{"compound": "KAgMgCl₄", "space_group": "P2₁/m", "method": "r²SCAN+SOC", "valence-band spin splitting Δv [meV]": 0.00, "spin-splitting parameter α of the valence band [eV Å]": 0.00, "conduction-band spin splitting [meV]": 0.00, "spin-splitting coefficient α for conduction electrons [eV Å]": 0.00}
{"compound": "V₃O₇", "space_group": "P2₁/m", "method": "r²SCAN+U+rVV10", "modulus of rigidity (G) [GPa]": 26, "E [GPa]": 64}